DFT results

Formula & Space group & System & Method & Remark & Result \\
\hline
SrCmAtO6 & P-31c & - & DFT (r2SCAN) & - & energy above hull 115 meV/atom; density 7.14 g/cm³; net moment 0.00 μB per formula unit; formation energy with spin-orbit coupling -1.724 eV/atom \\
La2GeI2 & R-3m & - & r2SCAN+rVV10 & - & mean Bader charge (La) 1.64 e; mean Bader charge (Ge) -1.91 e; mean Bader charge (I) -0.69 e \\
LaAl11 & I4_1/amd & - & DFT (r2SCAN) & metallic, and in good metals electrons carry most of the heat & bulk over shear modulus 2.85; longitudinal sound speed 5.98 km/s; transverse sound speed 2.93 km/s; mean sound speed 3.29 km/s; Debye temperature 373 K; minimum lattice thermal conductivity 0.96 W/(m K) \\
SiC & - & N migration by the interstitial mechanism, 3C, charge +1, unpaired electrons: 2 & RPA+ on HSE06's orbitals & If the spin changes on the way, to 0 unpaired electrons, the barrier in r2SCAN could be as low as 1.42 eV; If the spin changes on the way, to 0 unpaired electrons, the barrier in HSE06 could be as low as 1.19 eV; this method missed its lab check & migration barrier (in all three dimensions) 2.71 eV \\
Ru2Pt4CoCu & C222 & - & MACE-MPA-0 (machine-learned potential) & - & bulk modulus 252 GPa \\
nine-layer rhombohedral BaRuO3 & - & +1.5% strain along the [1-100] axis, no transverse cell relaxation & SevenNet-l3i5 (machine-learned potential) & - & energy relative to the unstrained cell 1.588 meV/atom; uniaxial stress, positive in tension 2.332 GPa \\
Ag2ZnO2 & Ibam & - & SevenNet-0 (machine-learned potential) & - & lowest optical phonon at the zone centre (negative if imaginary) 43.57 cm⁻¹ \\
Mg2Ga2S5 & P-3m1 & under biaxial strain of +2% in the (0001) plane & sX-LDA & - & calculated smallest direct gap 1.823 eV; energy relative to the unstrained cell 6.519 meV/atom; mean in-plane stress, positive in tension 2.985 GPa \\